First-principles data

* La₃RhIn₃Si₂ (P6̄2m): r²SCAN average volume per atom 24 Å³/atom
* Si₃Ge (C2/m): GGA-PBEsol average volume per atom 21 Å³/atom
* WMo₂Fe (Cmmm): r²SCAN 400–700 nm absorption cross section per volume of a sphere in water in the small-particle limit 10 μm²/μm³, 700–1350 nm absorption cross section per volume of a sphere in water in the small-particle limit 3.7 μm²/μm³
* K2RuCl4Br2 (I4/mmm), (100) surface, 10.4 Å film: r²SCAN surface energy γ 0.1 J/m²
* LaSeF (P6₃/mmc), substitutional nitrogen on the selenium site, in the growth that favours it most: r2SCAN with HSE06 band edges defect formation energy of the +2 charge state for EF at the valence band edge 1.40 eV, defect formation energy of the +1 charge state for EF at the valence band edge 1.68 eV, defect formation energy of the -1 charge state for EF at the valence band edge 4.11 eV
* TiSn₃S₆Te₂ (P3m1): rVV10 density of states within about 0.4 eV of the Fermi energy 0.335 states/eV per atom
* Mg3Rh2Zn (Cmmm): r²SCAN (remark: elastically unstable) elastic tensor component C44 82.2 GPa, elastic tensor component C55 78.9 GPa, elastic tensor component C66 -4.5 GPa
* Sr₂Ca₃Zn₂ (C2/m): PET-MAD-S 1.6 (machine-learned potential) compression modulus 18 GPa
* Hf₃Co₈Zn (R3m): r²SCAN spontaneous magnetization 0.69 T, electron spin polarisation at εF -55 %
* zinc-blende GaSb (F4̄3m), antimony vacancy neighboring substitutional tellurium on the antimony site: HSE (remark: the host may rearrange around Te_Sb–v_Sb(+2); Te_Sb–v_Sb can rearrange into a lower defect; v_Sb can rearrange into a lower defect) binding energy Eb (energy released on pairing) for Te_Sb• + V_Sb• -> (Te_Sb–V_Sb)•• 0.04 eV
* RbFe(SO₄)₂ (P3̄), at 300 K: r2SCAN+U κL along a in a single 100 nm grain 1.8 W/m-K, intragrain lattice thermal conductivity along b for a grain size of 100 nm 1.8 W/m-K, κL along c in a single 100 nm grain 0.61 W/m-K
* Cs₃OBr (P6₃/mmc): r2SCAN+rVV10 average volume per atom 36 Å³/atom
* Ag8SiS6 (Pmn21): r²SCAN energy above the hull (EAH) 0.0 meV atom⁻¹, energy of cohesion 3.32 eV per atom, D_calc 6.04 g/cm³ [measured: Ag8SiS6 (Pna21): density = 5.99 g/cm³ (298 K, directly measured, below X-ray density)]
* BaMg2O3 (Immm), at 300 K: r²SCAN lattice contribution to the thermal conductivity parallel to a 9.6 W/m-K, κL along b 11 W/m-K, lattice thermal conductivity along [001] 7.9 W/m-K
* PdGeSe₃ (C2/m): r2SCAN+rVV10 average volume per atom 24 Å³/atom
* ZrMo₂O₈ (C2/m), p-type carriers: HSE06 with spin–orbit coupling Seebeck coefficient S at T = 600 K and doping concentration 1e+18 cm⁻³ 764 μV/K, Seebeck coefficient S at T = 600 K and doping concentration 1e+19 cm⁻³ 566 μV/K, Seebeck coefficient S at T = 600 K and doping concentration 1e+20 cm⁻³ 369 μV/K, Seebeck coefficient S at T = 600 K and doping concentration 1e+21 cm⁻³ 182 μV/K
* Tl₂BaS₂ (R3̄m): r2SCAN+rVV10 computed minimum direct band gap with spin-orbit coupling 1.75 eV
* α′-AlH₃: r²SCAN centre of the most intense infrared absorption band 1768 cm⁻¹, integrated IR intensity (strongest peak) 1606 km/mol, total IR intensity 8831 km/mol, highest polar LO phonon frequency 1994 cm⁻¹
* amorphous Si70Al30 oxynitride with 20% N: r2SCAN+rVV10 (remark: a learned potential made the glass) material density 2.547 g/cm³, elastic modulus 100.478 GPa, ⟨CN_cation⟩ 4.013, average bond length 1.695 Å, formation energy -2.559 eV per atom
* Sr₂Ni(PO₄)₂ (P2₁/c): r2SCAN+U ΘCW -1.6 K
* CoAgCu₆ (Pmm2): PET-OMat-S (machine-learned potential) average volume per atom 13 Å³/atom
* FePd₅S (P4/mmm): r²SCAN 3d orbital population per Fe atom (occupied states) 6.3, normalized first moment of the occupied Fe 3d projected density of states about EF -4.26 eV, 4d orbital population per Pd atom (occupied states) 9.3, normalized first moment of the occupied Pd 4d projected density of states about EF -3.17 eV, 3p orbital population per S atom (occupied states) 4.4, normalized first moment of the occupied S 3p projected density of states about EF -6.04 eV
* LaGaSi₂ (P3̄m1), on the lattice of LaAlSi2: GGA-PBEsol density of states within about 0.2 eV of the Fermi energy 0.412 states/eV per atom
* Ni(001) on TiN(001) (rock salt structure): r2SCAN+rVV10 W_sep 2.92 J/m², adhesion energy Wad (capped at twice the metal's surface energy) 2.92 J/m², wetting angle 90.0 °, equilibrium interfacial distance d0 1.97 Å